{"compound": "KV3O5", "space_group": "P21", "method": "r²SCAN+U", "largest atomic magnetic moment [μ_B]": 1.50, "μ0M [T]": 0.00, "energy of the lowest non-ferromagnetic order relative to the ferromagnetic state [meV per magnetic atom]": -12}
{"compound": "K2NiO2", "space_group": "R-3m, no. 166", "method": "r²SCAN", "largest atomic magnetic moment [μ_B]": 1.28, "μ0M [T]": 0.00, "energy of the lowest non-ferromagnetic order relative to the ferromagnetic state [meV per magnetic atom]": -2.5}